First-principles data

At the BEEF-vdW level, Mg2Sc2Co (I4/mmm) (remark: other calculations of this phase find no net moment) shows a magnetic moment per formula unit of 0.67 μB. According to DFT (r2SCAN), CaYAlO4 (P4/nmm) has a magnetic moment per formula unit of 0.00 μB.